Computed values

## NaLaAuP (space group F-43m)
PET-OMat-S (machine-learned potential) results
conventional cell volume (Z = 4): 374.9 Å³
volume per atom: 23.43 Å³

## A15 Mo3Ir
r2SCAN results
unit cell volume (8 atoms): 123.1 Å³

## diplatinum silicide (Pt2Si) (space group P63/mmc)
PBEsol results
unit-cell volume (6 atoms): 87.35 Å³

## Li3Pd2ZnSi2 (space group R3m)
r2SCAN results
cell volume V (hexagonal axes, 24 atoms): 314.6 Å³

## Zr6InSb2 (space group P-62m)
r2SCAN results
conventional cell volume (9 atoms): 206.5 Å³

## zincblende manganese monoantimonide
r2SCAN results
cell volume V: 238.6 Å³
number of formula units Z: 4

## Ba3ScBi3 (space group Cmce)
r2SCAN+rVV10 results
unit-cell volume (Z = 8): 2363 Å³

## Mg2In9Bi (space group P4/mmm)
r2SCAN results
unit cell volume (12 atoms): 307.2 Å³

## nickel(II) niobate (NiNb2O6) (space group P42/mnm)
r2SCAN results
volume of the unit cell: 202.7 Å³
number of formula units Z: 2

## Ga2InAlSb4 (space group P3m1)
MACE-MPA-0 (machine-learned potential) results
volume of the conventional unit cell: 250.3 Å³
number of atoms in the cell: 8

## CrTa2O5N (space group Cmmm)
r2SCAN+U results
unit cell volume (36 atoms): 404.3 Å³

## CdCl2-type manganese dichloride
PBE+U results
conventional cell volume (hexagonal axes, Z = 3): 249.1 Å³

## CsNa2SbSe4 (space group I-42m)
PET-OMat-S (machine-learned potential) results
unit cell volume (Z = 2): 564.2 Å³

## Tl2PBi (space group I-42d)
PET-OMAD-S (machine-learned potential) results
conventional cell volume: 527.2 Å³
number of formula units Z: 4
volume per atom: 32.95 Å³

## ScAuGe (space group F-43m)
r2SCAN results
unit cell volume: 241.9 Å³
number of atoms in the cell: 12

## MgGa2P2 (space group R-3m)
LDA results
unit cell volume (hexagonal axes, Z = 3): 279.0 Å³

## RbKAgNbO4 (space group I-4)
HSE06 results
conventional cell volume: 328.3 Å³
number of atoms in the cell: 16

## ThCr2Si2-type SrCo2Si2 (space group I4/mmm)
r2SCAN results
cell volume (Z = 2): 165.5 Å³

## HfZrTiS6 (space group Cm)
r2SCAN+D3(BJ) results
unit cell volume (18 atoms): 385.8 Å³
volume per atom: 21.43 Å³

## A15 Nb3Bi
r2SCAN results
unit cell volume: 153.4 Å³
number of formula units Z: 2

## CoAgNi4Ga2 (space group I4/mmm)
r2SCAN+rVV10 results
unit cell volume: 192.4 Å³
number of atoms in the cell: 16

## BaAuSn3 (space group I4mm)
PET-MAD-S 1.6 (machine-learned potential) results
unit-cell volume: 286.6 Å³
number of formula units Z: 2

## zirconium silicon sulfide (ZrSiS) (space group P4/nmm)
r2SCAN results
cell volume: 102.5 Å³
number of atoms in the cell: 6
volume per atom: 17.09 Å³

## MnFe2 (space group P-3m1)
MEAM (force field) results
volume of the conventional unit cell (3 atoms): 35.94 Å³